At the r2SCAN+rVV10 level, the 121Sb Mössbauer spectrum of monoclinic SbF5 (C2/c, No. 15) shows an isomer shift against InSb (Sb) of 9.06 mm/s, a quadrupole coupling (Sb) of -14.61 mm/s, a field gradient Vzz (Sb) of 33.3 ×10²¹ V/m² and a field gradient's asymmetry (Sb) of 0.01.